Simulation summary

At the r²SCAN level, Mn3Ge4S3Se4 in R3m (remark: not the ground state) shows a total magnetic moment of 15.00 μB per formula unit.